DFT results

| Crystal | Symmetry | Theory | Energy loss at the strongest EEL peak by time-dependent density functional theory [eV] |
|---|---|---|---|
| MoRe3B4 | P-6m2, hexagonal | time-dependent r2SCAN | 27.0 |
| YWB4 | Pbam | time-dependent r2SCAN | 21.3 |